Simulation summary

Q: What does r2SCAN give for tetragonal VSiTe (P4/nmm, No. 129) (remark: The state that began with all its spins parallel has moments of quite other sizes, and lies 6.5 meV per spin above this order in r2SCAN+rVV10, which is far less than in the model. So its spins don't follow the model, and none of these values can be relied on)?
A: The mean V spin magnetic moment including the spin polarization it induces is 0.84 μB.

Q: What does r2SCAN give for hexagonal V3S4 (P6_3/m, No. 176)?
A: The mean V spin magnetic moment including the spin polarization it induces is 1.87 μB.

Task: estimate the r²SCAN+rVV10 result for K2TaI2Br4 (P-1).
Answer: mean Ta spin magnetic moment including the spin polarization it induces 1 μB

Q: What does r²SCAN+U+rVV10 give for monoclinic MgCoBr4 (C2/m, No. 12)?
A: The mean Co spin magnetic moment including the spin polarization it induces is 3 μB.

Task: estimate the r2SCAN result for orthorhombic RbURuO6 (Imma, No. 74).
Answer: mean Ru spin magnetic moment including the spin polarization it induces 2.46 μB

Task: estimate the r2SCAN result for tetragonal CaMnO2 (P4/mmm, No. 123).
Answer: mean Mn spin magnetic moment including the spin polarization it induces 4.92 μB

Q: What does r2SCAN give for monoclinic Y2Mn2B2C (C2/m, No. 12)?
A: The mean Mn spin magnetic moment including the spin polarization it induces is 1.69 μB.

Q: What does r2SCAN give for rhombohedral NiTeSe2 (R-3m, No. 166)?
A: The mean Ni spin magnetic moment including the spin polarization it induces is 0.82 μB.